Simulation summary

CsKNa2Cd4P4 (I4mm) was studied in N12, where its cell volume V equals 612.7 Å³, its number of atoms in the cell equals 24 and its volume per atom equals 25.53 Å³.